Simulation summary

* T′-phase neodymium copper oxide, at the r²SCAN equilibrium geometry: r²SCAN with independent particles and r²SCAN's gap, where absorption reaches 1 per μm (remark: by direct transitions alone, 0.91 eV above the indirect gap; 4f levels left out) theoretical optical (excitonic) gap 1.17 eV